calcium magnesium nitride in P-3m1, no. 164, Mg_i, at the chemical potential limit most favorable to the defect / r2SCAN with HSE06 band edges (remark: further charges may be stable) / ΔHf (EF = E_VBM + Eg/2) 2.63 eV
magnesium orthosilicate in P-42_1m, no. 113 / r²SCAN / D_calc 2.57 g/cm^3 / energy relative to competing phases 127 meV/atom / cohesive energy 5.73 eV atom⁻¹; vs measured: Mg2SiO4 (forsterite, Pnma): density 3.2 g/cm³
BrHfI5Tl2 in I4mm, no. 107 / r2SCAN+rVV10 / energy spacing of the two uppermost valence bands 0.00 eV
C3H11AlOSi in C2/c, no. 15 / HSE / calculated smallest direct gap 6.62 eV / calculated energy gap including spin-orbit interaction 6.61 eV
Ba2Cu2Se5U in C2/m, no. 12 / r2SCAN+rVV10 / effective valence band density of states (300 K) 4.8e+19 per cm³ / energy separation to the next valence band of the same spin 0.22 eV / separation of the valence-band edges of the two spin channels 0.30 eV
C17H17NO2S in P2_1, no. 4 / r2SCAN+rVV10 shifted to the HSE06 gap / refractive index in the long-wavelength limit 1.82 / high-frequency dielectric constant ε∞ 3.30 / index of refraction n for 589 nm light 1.87 / birefringence Δn at long wavelengths 0.090 / birefringence (λ = 589 nm) 0.101 / Abbe no. 23
AgCuSe3Zr in P2_1/m, no. 11 / HSE / calculated Eg 0.88 eV
Cl3CuMg in P2_1/m, no. 11 / r2SCAN+rVV10 / Cu–Cl nearest-neighbor distance 2.21 Å / Mg–Cl nearest-neighbor distance 2.49 Å
CdCsLiTe2 in I-4m2, no. 119 / AM05 / volume per atom 33.9 Å^3/atom
AsRhY in P-62m, no. 189 / r²SCAN / interband ε2 averaged over 800–2500 nm 16
orthorhombic ZnGeN2 in Pna21, (010) surface, ending in N over ZnGe, from the bulk band edges / HSE / surface IP 6.80 eV
ordered AlGaS2.5Se0.5 in C2, no. 5 / GGA-PBEsol / incompressibility 94 GPa